According to HSE06, Zr incorporated on the Pr sublattice in NaPrTe$_{2}$ in Fd$\bar{3}$m, no. 227 (remark: further charges may be stable; 4f levels left out) has a trap level E$_{t}$ − E$_{v}$ (+1/0) of 1.38 eV and a trap depth E$_{c}$ − E$_{t}$ (+1/0) of 0.24 eV.
At the DD-RSH-CAM level, In incorporated on the Cd sublattice in MgCd$_{4}$Te$_{5}$ in I$\bar{4}$m2, no. 119 (4e site (0, 0, 0.2)) (remark: further charges may be stable) shows a trap level E$_{t}$ − E$_{v}$ (+1/-1) of 2.18 eV and a trap depth E$_{c}$ − E$_{t}$ (+1/-1) of 0.13 eV.
According to r2SCAN, BaSrTi2O6 in I4mm has a hole Fröhlich mass of 1.7 m₀ and a Fröhlich-model mass m* of conduction electrons of 0.84 m₀.
At the r2SCAN level, ScNiRhSi3 in I4/mmm shows a plasma frequency of 3.60 eV, an rms Fermi velocity ⟨v_F²⟩^(1/2) of 4.67 ×10⁵ m/s, a ρλ of 18.3 ×10⁻¹⁶ Ω m², a ħω_p,min of 2.91 eV, a ħω_p (max) of 3.90 eV and a resistivity × MFP along the best axis of 15.4 ×10⁻¹⁶ Ω m².
At the r2SCAN level, YMgRh in Pnma, no. 62 (remark: metallic, and in good metals electrons carry most of the heat) shows a κ$_{e}$ (Wiedemann–Franz, 300 K) of 29 W/(m K), a K/μ of 2.76, a compressional wave velocity of 4.69 km s⁻¹, a transverse wave speed c$_{T}$ of 2.32 km s⁻¹, an average sound velocity of 2.60 km s⁻¹, a Debye temperature of 283 K and a minimal lattice thermal conductivity (k$_{min}$) of 0.69 W/(m K).
According to PBEsol, PtTiCuAl in P4$_{2}$/mmc, no. 131 has a bulk modulus B$_{0}$ of 174 GPa.
According to r2SCAN+rVV10 with HSE06 band edges, F on Se's site in BaAg2SnSeS3 in P1 has a trap level E$_{t}$ − E$_{v}$ (+1/-1) of 0.30 eV and a trap depth E$_{c}$ − E$_{t}$ (+1/-1) of 0.91 eV.
According to r2SCAN, amorphous Si oxynitride with 19% N (remark: a learned potential made the glass) has an ε$_{s}$ of 4.68.
At the HSE06 level, W incorporated on the Ba sublattice in tetragonal barium titanate in P4mm, no. 99 (remark: By its imaginary polar vibration the perfect crystal would distort at 0 K, and these numbers are for the undistorted form) shows an average vibrational quantum for hole capture by a center of charge +3 of 75 meV.
According to HSE06 with spin–orbit coupling, Ba$_{3}$SrCa$_{2}$Te$_{6}$ in C2/m, no. 12 has a Seebeck coefficient along the maximum-conductivity direction at zero doping and T = 900 K of -296 uV/K, a Seebeck coefficient α without doping (second most conductive axis, T = 900 K) of -298 uV/K and a S (undoped, third-best conducting axis, 900 K) of -287 uV/K.
According to r2SCAN+rVV10, P$\bar{6}$m2 MoP(0001) on Pa$\bar{3}$ RuS$_{2}$(100) (remark: this method failed a lab check: work of separation) has a work of separation (WoS) of 3.30 J/m2.
According to r2SCAN, Ti2FeRh in P4/mmm has an occupation n_3d per Ti atom of 2.8, an occupied Ti 3d band centre relative to E$_{F}$ of -2.44 eV, an occupation n_3d per Fe atom of 6.9, an occupied Fe 3d band centre relative to E$_{F}$ of -2.06 eV, an occupation n_4d per Rh atom of 8.3 and an occupied Rh 4d band centre relative to E$_{F}$ of -3.81 eV.
According to r2SCAN, NiCuZn4 in C2/m has a stiffness coefficient c$_{11}$ of 176 GPa, a stiffness coefficient c$_{12}$ of 117 GPa, a stiffness coefficient c$_{13}$ of 83.8 GPa, a stiffness coefficient c$_{22}$ of 143 GPa, a stiffness coefficient c$_{23}$ of 133 GPa and a stiffness coefficient c$_{33}$ of 175 GPa.
At the r2SCAN level, TiVCr$_{4}$ in F$\bar{4}$3m, no. 216 shows a mean atomic volume of 12.8 Å³ per atom.
At the r2SCAN level, Ca$_{8}$Zn$_{2}$P in C2/m, no. 12 shows a principal EFG component V$_{zz}$ at the Zn site of -5.07 ×10²¹ V/m², an EFG asymmetry parameter η at the Zn site of 0.48, a Zn NQCC (absolute value) of 15.0 MHz, a highest Zn NQR frequency of 4.31 MHz, a principal EFG component V$_{zz}$ at the P site of 3.06 ×10²¹ V/m² and an EFG asymmetry parameter η at the P site of 0.56.
At the r2SCAN level, Hf$_{2}$RhZn (110) in P4/mmm, no. 123 (11.6 Å slab) shows a mean nearest-neighbor separation of 2.752 Å, a z$_{max}$ − z$_{min}$ of the slab's atomic positions of 9.544 Å and a minimum interatomic distance of 2.646 Å.
At the r2SCAN level, Ca$_{2}$Au$_{2}$InAl$_{3}$ (001) in Cm, no. 8 (Ca termination above Au) shows a workfunction of 2.76 eV.
According to r2SCAN, Y$_{2}$Pt$_{2}$Al in C2/c, no. 15 has a stiffness coefficient c$_{44}$ of 34.6 GPa, a stiffness coefficient c$_{55}$ of 42.6 GPa, a stiffness coefficient c$_{66}$ of 58.1 GPa, a stiffness coefficient c$_{15}$ of -10.7 GPa, a stiffness coefficient c$_{25}$ of 8.9 GPa and a stiffness coefficient c$_{35}$ of -9.2 GPa.
At the r2SCAN, against HSE06's band edges level, interstitial Zn in CaMgTi2O6 in R3 shows a donor level below the CBM of 0.97 eV and an energy separation between the deepest defect level and the nearest band edge of 1.16 eV.
At the r2SCAN level, ThPtAl$_{4}$Ge$_{2}$ in R$\bar{3}$m, no. 166 shows a density of states at the Fermi level of 0.29 per eV per atom.
According to HSE06 with spin–orbit coupling, In$_{4}$S$_{3}$ in Pnnm, no. 58 has an a-axis Seebeck coefficient α$_{a}$ (undoped, T = 600 K) of -363 uV/K, an a-axis Seebeck coefficient α$_{a}$ (undoped, T = 900 K) of -330 uV/K, a c-axis Seebeck coefficient α$_{c}$ (undoped, T = 600 K) of -694 uV/K and a c-axis Seebeck coefficient α$_{c}$ (undoped, T = 900 K) of -512 uV/K.
According to r2SCAN+U, Ru2VO4F2 in Pc has a volumetric mass density of 6.00 g/cm^3.
At the r2SCAN level, Ti$_{6}$ZnSe$_{2}$ in P$\bar{6}$2m, no. 189 shows an interband part of Im ε(ω) at a photon energy of 0.5 eV of 64, an interband part of Im ε(ω) at a photon energy of 0.75 eV of 62, an interband part of Im ε(ω) at a photon energy of 1 eV of 45, an interband part of Im ε(ω) at a photon energy of 1.25 eV of 40, an interband part of Im ε(ω) at a photon energy of 1.5 eV of 32 and an interband part of Im ε(ω) at a photon energy of 2 eV of 20.
At the r2SCAN level, Ca$_{2}$PdGa$_{5}$ in Cmcm, no. 63 shows a Ca 3d contribution to N(E$_{F}$) in states per eV per Ca atom of 0.23, a Pd 4d contribution to N(E$_{F}$) in states per eV per Pd atom of 0.099, a Ga 4s contribution to N(E$_{F}$) in states per eV per Ga atom of 0.033 and a Ga 4p contribution to N(E$_{F}$) in states per eV per Ga atom of 0.23.